Simulation summary

HSE06 hybrid DFT predicts that NbOIBr2 in C2, #5 has a calculated smallest valence-to-conduction band separation at the same k-point of 1.98 eV, a calculated Eg (with SOC) of 1.86 eV and a calculated lowest direct energy gap with spin–orbit effects of 1.87 eV.

HSE06 hybrid DFT gives Sc2BrCl3 in C2/m, #12 a calculated smallest valence-to-conduction band separation at the same k-point of 0.86 eV.

HSE06 hybrid DFT gives orthorhombic La2CoO4 a calculated smallest valence-to-conduction band separation at the same k-point of 3.31 eV.

HSE06 hybrid DFT gives BaSn2O3 in Imma a calculated smallest valence-to-conduction band separation at the same k-point of 1.45 eV, a calculated Eg (with SOC) of 1.28 eV and a calculated lowest direct energy gap with spin–orbit effects of 1.45 eV.